Computed values

Calculations on Nb2S [C2/m] with r2SCAN meta-GGA yield a modulus of rigidity (G) of 61.5 GPa, an E-modulus of 161 GPa, a ν of 0.31, a ρ of 6.83 g/cm3, a bulk modulus of elasticity of 138 GPa and a universal elastic anisotropy index of 0.57. With r2SCAN meta-GGA, we obtain for AgHg3SbO6 [R-3c] a modulus of rigidity (G) of 24.4 GPa, an E-modulus of 63.2 GPa, a ν of 0.29, a ρ of 9.08 g/cm3, a bulk modulus of elasticity of 50.7 GPa and a universal elastic anisotropy index of 0.26. With r2SCAN meta-GGA, we obtain for Y3Ni8Rh [R-3m] a modulus of rigidity (G) of 57.8 GPa, an E-modulus of 153 GPa, a ν of 0.33, a ρ of 8.02 g/cm3, a bulk modulus of elasticity of 147 GPa and a universal elastic anisotropy index of 0.29. Calculations on K2PdP2 [Cmcm] with r2SCAN+rVV10 yield a modulus of rigidity (G) of 15 GPa and an E-modulus of 38 GPa. With r2SCAN+U, we obtain for Sr2FeAl3O8 [P21] a modulus of rigidity (G) of 42.6 GPa, an E-modulus of 108 GPa, a ν of 0.27, a ρ of 3.71 g/cm3, a bulk modulus of elasticity of 75.4 GPa and a universal elastic anisotropy index of 0.26. Calculations on SrAu3Bi3 [P63/m] with r2SCAN+rVV10 yield a modulus of rigidity (G) of 17.1 GPa, an E-modulus of 46.5 GPa, a ν of 0.36, a ρ of 11.5 g/cm3, a bulk modulus of elasticity of 53.3 GPa and a universal elastic anisotropy index of 0.45. Calculations on Y2Al3 [Fdd2] with r2SCAN meta-GGA yield a modulus of rigidity (G) of 46.8 GPa, an E-modulus of 116 GPa, a ν of 0.24, a ρ of 3.81 g/cm3, a bulk modulus of elasticity of 74.0 GPa and a universal elastic anisotropy index of 0.13. Calculations on NiRh3Zn4 [P4/mmm] with r2SCAN meta-GGA yield a modulus of rigidity (G) of 80 GPa and an E-modulus of 211 GPa. With r2SCAN meta-GGA, we obtain for Ba3Mg2In7 [R-3m] a modulus of rigidity (G) of 24.8 GPa, an E-modulus of 61.1 GPa, a ν of 0.23, a ρ of 5.93 g/cm3, a bulk modulus of elasticity of 38.2 GPa and a universal elastic anisotropy index of 0.03. Calculations on Zr6RhCu5 [Cmmm] with r2SCAN meta-GGA yield a modulus of rigidity (G) of 35.0 GPa, an E-modulus of 96.4 GPa, a ν of 0.38, a ρ of 7.72 g/cm3, a bulk modulus of elasticity of 131 GPa and a universal elastic anisotropy index of 0.41. With r2SCAN meta-GGA, we obtain for La2Ga3Ge2 [C2/m] a modulus of rigidity (G) of 36.5 GPa, an E-modulus of 93.1 GPa, a ν of 0.28, a ρ of 6.53 g/cm3, a bulk modulus of elasticity of 68.6 GPa and a universal elastic anisotropy index of 0.78. Calculations on Fe4Al2C [I41/amd] with r2SCAN meta-GGA yield a modulus of rigidity (G) of 85.7 GPa, an E-modulus of 217 GPa, a ν of 0.27, a ρ of 6.06 g/cm3, a bulk modulus of elasticity of 154 GPa and a universal elastic anisotropy index of 0.54. Calculations on MgIr2O6 [P321] with r2SCAN meta-GGA yield a modulus of rigidity (G) of 115 GPa, an E-modulus of 296 GPa, a ν of 0.28, a ρ of 9.14 g/cm3, a bulk modulus of elasticity of 227 GPa and a universal elastic anisotropy index of 0.85. With r2SCAN meta-GGA, we obtain for alpha-CaAlF5 [C2/c] a modulus of rigidity (G) of 40.3 GPa, an E-modulus of 105 GPa, a ν of 0.30, a ρ of 2.94 g/cm3, a bulk modulus of elasticity of 84.9 GPa and a universal elastic anisotropy index of 3.9. Calculations on NiCu5Zn2 [P4/mmm] with r2SCAN meta-GGA yield a modulus of rigidity (G) of 53.0 GPa, an E-modulus of 143 GPa, a ν of 0.35, a ρ of 8.98 g/cm3, a bulk modulus of elasticity of 157 GPa and a universal elastic anisotropy index of 2.2. With r2SCAN meta-GGA, we obtain for NaFe4Sb12 [Im-3] a modulus of rigidity (G) of 50.9 GPa, an E-modulus of 123 GPa, a ν of 0.21, a ρ of 7.23 g/cm3, a bulk modulus of elasticity of 70.8 GPa and a universal elastic anisotropy index of 0.36. When it is measured, the bulk modulus is 85 GPa (filled skutterudite, compression to 9.5 GPa). With r2SCAN meta-GGA, we obtain for In3GaP4 [P-43m] a modulus of rigidity (G) of 38.5 GPa, an E-modulus of 98.0 GPa, a ν of 0.27, a ρ of 4.60 g/cm3, a bulk modulus of elasticity of 72.3 GPa and a universal elastic anisotropy index of 0.57. With r2SCAN+U+rVV10, we obtain for Rb2WBr2Cl4 [I4/mmm] a modulus of rigidity (G) of 9.6 GPa, an E-modulus of 24.5 GPa, a ν of 0.27, a ρ of 4.18 g/cm3, a bulk modulus of elasticity of 17.6 GPa and a universal elastic anisotropy index of 0.45. Calculations on NaCo2Mo2O10H3 [C2/m] with r2SCAN+U yield a modulus of rigidity (G) of 33.4 GPa, an E-modulus of 85.4 GPa, a ν of 0.28, a ρ of 4.07 g/cm3, a bulk modulus of elasticity of 62.9 GPa and a universal elastic anisotropy index of 0.27. With r2SCAN meta-GGA, we obtain for HfPt5Si [P4/mmm] a modulus of rigidity (G) of 92.9 GPa, an E-modulus of 247 GPa, a ν of 0.33, a ρ of 17.7 g/cm3, a bulk modulus of elasticity of 241 GPa and a universal elastic anisotropy index of 0.36. With r2SCAN meta-GGA, we obtain for antiperovskite PdCu3N a modulus of rigidity (G) of 65.9 GPa, an E-modulus of 176 GPa, a ν of 0.34, a ρ of 9.10 g/cm3, a bulk modulus of elasticity of 181 GPa and a universal elastic anisotropy index of 0.34. With r2SCAN meta-GGA, we obtain for LuU4O4S5 [I4/mmm] a modulus of rigidity (G) of 57.7 GPa, an E-modulus of 146 GPa, a ν of 0.27, a ρ of 8.89 g/cm3, a bulk modulus of elasticity of 104 GPa and a universal elastic anisotropy index of 0.24. Calculations on FeAuAl2 [P4/mmm] with r2SCAN meta-GGA yield a modulus of rigidity (G) of 69.6 GPa, an E-modulus of 179 GPa, a ν of 0.29, a ρ of 9.17 g/cm3, a bulk modulus of elasticity of 141 GPa and a universal elastic anisotropy index of 0.49. With r2SCAN meta-GGA, we obtain for CsRbC2 [Pnma] a modulus of rigidity (G) of 6.7 GPa, an E-modulus of 17.8 GPa, a ν of 0.33, a ρ of 3.42 g/cm3, a bulk modulus of elasticity of 17.5 GPa and a universal elastic anisotropy index of 0.14. With r2SCAN meta-GGA, we obtain for Eu3(BO3)2 [C2/c] a modulus of rigidity (G) of 34.5 GPa, an E-modulus of 91.4 GPa, a ν of 0.32, a ρ of 6.43 g/cm3, a bulk modulus of elasticity of 75.1 GPa and a universal elastic anisotropy index of 0.96. Measurements on Eu3(BO3)2 (rhombohedral, R-3c) find a density of 6.31 g/cm³ (single crystal). With r2SCAN meta-GGA, we obtain for Sc2NiAgC [P4/mmm] a modulus of rigidity (G) of 63.7 GPa, an E-modulus of 164 GPa, a ν of 0.28, a ρ of 5.77 g/cm3, a bulk modulus of elasticity of 125 GPa and a universal elastic anisotropy index of 0.59. With r2SCAN+rVV10, we obtain for Zr3TaN4 [Pm-3m] a modulus of rigidity (G) of 160 GPa and an E-modulus of 405 GPa. Calculations on C3H9Li2NO7S [P-1] with r2SCAN+rVV10 yield a modulus of rigidity (G) of 11.3 GPa, an E-modulus of 29.5 GPa, a ν of 0.31, a ρ of 1.80 g/cm3, a bulk modulus of elasticity of 23.0 GPa and a universal elastic anisotropy index of 1.9. Calculations on PbFeO(BO3) [Pnma] with r2SCAN+U yield a modulus of rigidity (G) of 37.1 GPa, an E-modulus of 95.0 GPa, a ν of 0.28, a ρ of 6.31 g/cm3, a bulk modulus of elasticity of 59.6 GPa and a universal elastic anisotropy index of 5.0. With r2SCAN+rVV10, we obtain for C9H10AgNO3 [P21] a modulus of rigidity (G) of 6.8 GPa, an E-modulus of 18.4 GPa, a ν of 0.34, a ρ of 2.12 g/cm3, a bulk modulus of elasticity of 15.1 GPa and a universal elastic anisotropy index of 4.8. Calculations on SrMg2IrGa [P4/mmm] with r2SCAN meta-GGA yield a modulus of rigidity (G) of 25.7 GPa, an E-modulus of 67.8 GPa, a ν of 0.32, a ρ of 5.45 g/cm3, a bulk modulus of elasticity of 62.7 GPa and a universal elastic anisotropy index of 12. With r2SCAN meta-GGA, we obtain for ScZrZnAl [P4mm] a modulus of rigidity (G) of 49.3 GPa, an E-modulus of 126 GPa, a ν of 0.28, a ρ of 5.06 g/cm3, a bulk modulus of elasticity of 96.9 GPa and a universal elastic anisotropy index of 3.2.